DFT results

(100) CuMnO6Sb surface [P42nm], top layer 3 O, then CuMnSb, pattern: 1 of 2 that end so / r2SCAN+U / local moment on the manganese atoms nearest the surface: 2.56 Bohr magnetons / local moment on the copper atoms nearest the surface: 0.05 Bohr magnetons
AlAs3GaIn2N [Aem2] / DFT (PBEsol) / density of states within about 0.4 eV of the Fermi energy: 0.067 states/eV per atom / enthalpy of mixing ΔH_mix from the Pmm2 end members In2Al2NAs3 and In2Ga2NAs3: 1.498 meV/atom